Simulation summary

Compound, Space group, Case, Theory, Remark, Result
copper cobalt sulfide (CuCo2S4), Fd-3m, -, r2SCAN, -, magnetization M 0.00 μB per atom
Eu-In compound EuIn, P4/mmm, -, r2SCAN, -, "ħω_p (intraband, unscreened) 4.23 eV; energy of the lowest plasmon mode 10.53 eV; solar absorptance αs (opaque) 41 %; luminous transmittance T_lum for a 10 nm thin film 21 %; average imaginary part of the interband relative permittivity (800–2500 nm) 25"
cesium lutetium cadmium telluride (CsLuCdTe3), Cmcm, -, HSE06, -, calculated band-gap energy 2.25 eV
B2 PdIn, -, -, AM05, -, DOS within ~0.2 eV of EF 0.337 states/eV per atom; mean magnitude of the group velocity on the Fermi surface 10.24 10⁵ m/s
calcium palladium arsenide (Ca2Pd4As3), I-4m2, -, PBEsol, -, ω_log 6.8 meV; λL (clean limit) 74 nm; superconducting coherence length in the clean limit 193 nm; Fermi-surface variation of the superconducting energy gap Δ 51 %; λ⟨ω²⟩ 90 meV²
Sc-Co-Rh-Ga compound ScCoRh2Ga4, R-3m, -, r2SCAN, -, electric field gradient Vzz at Sc 0.33 ×10²¹ V/m²; η of the EFG at Sc 0.28; magnitude of e²qQ/h at the Sc site 1.76 MHz; position of the highest-frequency peak in the scandium NQR spectrum 0.375 MHz; electric field gradient Vzz at Co 0.35 ×10²¹ V/m²; η of the EFG at Co 0.47
C12H12F12, P-1, -, r2SCAN+rVV10, -, calculated band-gap energy 6.90 eV
As1 Mg2 Rb2 Sb1, P4mm, -, B1WC, -, calculated minimum vertical band gap 1.773 eV
ordered Ni3Ga1.5Al0.5, P21/m, -, r2SCAN, -, distance between the nearest nickel and aluminum atoms 2.38 angstrom; distance between the nearest nickel and gallium atoms 2.41 angstrom; closest Ni–Ni contact distance 2.48 angstrom
hexagonal MnPtGa, P63/mmc, dilute-limit Si incorporation, r2SCAN, it replaces Ga; with a chemical potential of -0.45 eV for the replaced atom, solution energy E_sol (elemental solute reference) -0.48 eV
lanthanum cobalt platinum carbide (La2CoPtC), P4/mmm, -, r2SCAN, -, incompressibility 101 GPa
rubidium silver ruthenium chloride (RbAgRuCl6), P312, fixed KAgRuCl6 cell, PBEsol+DMFT, -, maximum long-time d-shell magnetic moment in the paramagnetic phase 1.744 μ_B; max. instantaneous d moment 2.122 μ_B